Simulation summary

HSE06 hybrid DFT predicts that trigonal Am1 Fe2 O9 Ra3 (space group P3̄m1) has a calculated direct gap Eg^dir of 1.88 eV. r2SCAN+U gives VO2(M1) (space group P21/c) a calculated direct gap Eg^dir of 0.73 eV. HSE06 hybrid DFT gives fergusonite ErTaO₄ (space group C2/c) (remark: 4f levels left out) a calculated direct gap Eg^dir of 5.91 eV, a calculated energy gap including spin-orbit interaction of 5.71 eV and a calculated minimum vertical band gap in the presence of SOC of 5.87 eV. HSE06 hybrid DFT gives β-TiBr₃ a calculated direct gap Eg^dir of 2.39 eV. HSE06 hybrid DFT predicts that triclinic C₁₉H₁₅BBrNO₂ (space group P1̄) has a calculated direct gap Eg^dir of 2.73 eV and a calculated energy gap including spin-orbit interaction of 2.73 eV. HSE06 hybrid DFT gives monoclinic Lu2 Mn1 O6 Ti1 (space group P2₁/c) a calculated direct gap Eg^dir of 3.35 eV, a ρ_calc of 7.99 g/cc and an E_compound − E_competing phases of 28 meV per atom. HSE06 hybrid DFT predicts that monoclinic C₁₇H₁₁ClO₂ (space group P2₁) has a calculated direct gap Eg^dir of 3.18 eV and a calculated energy gap including spin-orbit interaction of 3.11 eV. GW (G0W0@r2SCAN) predicts that kyawthuite (BiSbO4) (space group C2/c) has a calculated direct gap Eg^dir of 4.70 eV, a QP renormalization factor Z_VBM of 0.76, a Z(CBM) of 0.82, a calculated energy gap including spin-orbit interaction of 4.45 eV and a calculated minimum vertical band gap in the presence of SOC of 4.48 eV. HSE06 hybrid DFT predicts that Zn2GaPN4 (space group Pmn21) has a calculated direct gap Eg^dir of 3.69 eV and a calculated energy gap including spin-orbit interaction of 3.69 eV. HSE06 hybrid DFT predicts that monoclinic Al1 Cl2 Cu1 I2 (space group C2) has a calculated direct gap Eg^dir of 4.21 eV, a calculated energy gap including spin-orbit interaction of 4.03 eV and a calculated minimum vertical band gap in the presence of SOC of 4.11 eV. rev-vdW-DF2 predicts that Rb2CuVS4 (space group Fddd) has a calculated direct gap Eg^dir of 1.52 eV. HSE06 hybrid DFT predicts that downeyite (SeO₂) has a calculated direct gap Eg^dir of 5.34 eV and a calculated energy gap including spin-orbit interaction of 5.05 eV. HSE06 hybrid DFT gives triclinic C₉H₁₁ClFNPd (space group P1̄) a calculated direct gap Eg^dir of 4.23 eV and a calculated energy gap including spin-orbit interaction of 4.14 eV. r2SCAN meta-GGA gives Li2Ca2US6 (space group C2/m) a calculated direct gap Eg^dir of 1.21 eV and a calculated energy gap including spin-orbit interaction of 1.09 eV. HSE06 hybrid DFT gives C13H13N5O (space group P-1) a calculated direct gap Eg^dir of 4.30 eV and a calculated energy gap including spin-orbit interaction of 4.25 eV. r2SCAN meta-GGA predicts that DyCu3S3 (space group R-3) (remark: 4f levels left out) has a calculated direct gap Eg^dir of 1.73 eV. As measured, DyCu3S3 (trigonal, P-3) has a band gap of 1.6 eV (conductivity). r2SCAN meta-GGA predicts that monoclinic Bi1 Hg2 Na3 O6 (space group C2/m) has a calculated direct gap Eg^dir of 0.60 eV and a calculated energy gap including spin-orbit interaction of 0.51 eV.